First-principles data

Mg₄ZnGa₂ intermetallic in Cmcm
functional: DFT-r2SCAN
real permittivity ε′ at 633 nm: -27
Im(ε) at 633 nm: 31

ScGaTe₃ (scandium gallium telluride) in Cmc2₁
functional: DFT-HSE06
theoretical minimum vertical gap between the valence and conduction bands: 0.91 eV

Co₂Zn intermetallic in I4/mmm
functional: r²SCAN with spin–orbit coupling
spin magnetization: 1.14 T

Pd₇Al₃ intermetallic in C2/m
functional: DFT-r2SCAN
reflectivity for light of wavelength 450 nm: 57 %
reflectivity for light of wavelength 550 nm: 60 %
reflectivity for light of wavelength 633 nm: 61 %
reflectivity for light of wavelength 650 nm: 61 %

Au2MgZn in P4/mmm
functional: DFT-r2SCAN
crystallographic density Dx: 12.18 g/cm³
mean nearest-neighbor separation: 2.762 Å
length of lattice vector a: 3.243 Å
c-axis lattice parameter: 6.270 Å
mean distance d_avg of the 12 nearest atoms from the Mg site: 2.937 Å

C₁₀H₂₄Br₂GeP₂ in C2/c
functional: DFT-HSE06
theoretical minimum vertical gap between the valence and conduction bands: 4.59 eV
theoretical band gap including spin-orbit coupling: 4.54 eV

CaTi0.25Hf0.75O3/BiIn0.5Sc0.5O3 heterojunction, pseudomorphic on CaTi0.25Hf0.75O3(001)
functional: a dielectric-dependent hybrid with spin–orbit coupling
hole barrier from CaTi0.25Hf0.75O3 into BiIn0.5Sc0.5O3: -1.308 eV
theoretical bandgap of CaTi0.25Hf0.75O3: 5.063 eV
theoretical bandgap of BiIn0.5Sc0.5O3: 3.546 eV

Ba₂CuO₂F₂ in I4/mmm
functional: DFT-r2SCAN
single-crystal elastic constant C11: 166 GPa
single-crystal elastic constant C12: 69.0 GPa
single-crystal elastic constant C13: 48.6 GPa
single-crystal elastic constant C33: 137 GPa
single-crystal elastic constant C44: 26.0 GPa
single-crystal elastic constant C66: 58.2 GPa

LiTlUBr₆ (lithium thallium uranium bromide) in P-31c
functional: r²SCAN+U
magnetization M: 0.22 μB/atom

rhombohedral CdCl₂(0001)/wurtz-kesterite Ag₂ZnSiS₄(010)
functional: r²SCAN+rVV10
W_sep: 0.227 J m⁻²
shortest distance across the interface: 3.35 Å
interfacial dipole: -0.167 eV

Rh₃As₂ (rhodium arsenide) in P2₁/m
functional: DFT-r2SCAN
N_4d(EF) of Rh in states/(eV·Rh atom): 0.46
N_4s(EF) of As in states/(eV·As atom): 0.042
N_4p(EF) of As in states/(eV·As atom): 0.22

Mg3NiO4 in Cmmm
functional: r²SCAN+U
conduction-band effective mass along c: 2.4 m0
electron effective mass along a: 3.5 m0

Mg₁₄ZnCrO₁₆ (magnesium zinc chromium oxide) in Pmmm
functional: r²SCAN+U
energy above the convex hull: 54 meV/atom
crystallographic density Dx: 3.93 g/cm³

CsCdP3O9 in Pnma, Li on Cd's site, in the growth that favours it most
functional: r²SCAN with HSE06 band edges
remark: further charges may be stable
defect formation energy at the valence band maximum (q = 0): 1.23 eV
defect formation energy at the valence band maximum (q = -1): 3.18 eV

Ba₂PtAg intermetallic in Amm2
functional: DFT-r2SCAN
barium 5p occupation number per atom: 6.0
normalized first moment of the occupied Ba 5p projected density of states about EF: -14.20 eV
platinum 5d occupation number per atom: 9.5
normalized first moment of the occupied Pt 5d projected density of states about EF: -2.57 eV
silver 4d occupation number per atom: 9.9
normalized first moment of the occupied Ag 4d projected density of states about EF: -5.20 eV

MgBi₂ intermetallic in P4/nmm
functional: r²SCAN+rVV10
unscreened free-electron (Drude) plasma energy: 4.56 eV
lowest of the three principal unscreened plasma energies: 1.17 eV
ħω of the lowest plasmon: 13.10 eV
negative of the ratio of the real to the imaginary part of the permittivity at 633 nm: 0.69
solar absorptance of an opaque sample: 32 %

AgCd₂AlS₄ (silver cadmium aluminum sulfide) in I-42m, magnesium dopant on an aluminum site
functional: DFT-HSE06
remark: further charges may be stable
(+/0) thermodynamic transition level above the valence band edge: 0.08 eV
(+/0) thermodynamic transition level below the conduction band edge: 2.39 eV
(0/-) thermodynamic transition level above the valence band edge: 0.35 eV
(0/-) thermodynamic transition level below the conduction band edge: 2.12 eV

Pd₃Cu₂Zn intermetallic in P-3m1
functional: DFT-r2SCAN
ε2^inter(0.5 eV): 17
ε2^inter(0.75 eV): 20
ε2^inter(1 eV): 30
ε2^inter(1.25 eV): 32
ε2^inter(1.5 eV): 28
ε2^inter(2 eV): 20

ordered Ba₀.₅Ca₀.₅Sn in Cmcm
functional: DFT-r2SCAN
Sn–Sn nearest-neighbor distance: 2.92 Å
Ca–Sn nearest-neighbor distance: 3.36 Å
Ba–Sn nearest-neighbor distance: 3.56 Å

C12H7Br2N in P21
functional: r²SCAN+rVV10
energy above the convex hull: 238 meV/atom
crystal binding energy relative to isolated atoms: 5.28 eV atom⁻¹
crystallographic density Dx: 2.16 g/cm³

kosmochlor (NaCrSi₂O₆)
functional: r²SCAN+U
Cr NQCC (absolute value): 2.78 MHz
highest Cr NQR frequency: 1.39 MHz
Si-site Vzz: -3.15 ×10²¹ V/m²
ηQ(Si): 0.20

SrLaAsSe in R3m, missing lanthanum atom, under the most favorable growth conditions for the defect
functional: r²SCAN+rVV10 with HSE06 band edges
formation energy (EF = Eg/2): 3.20 eV

NaCdI₃ (sodium cadmium iodide) in R-3, ε_biax = -2% in the (0001) plane
functional: RS-DDH
theoretical bandgap: 3.77 eV

Ba2SeS in R-3m
functional: r²SCAN+rVV10
ΔHf: -2.42 eV atom⁻¹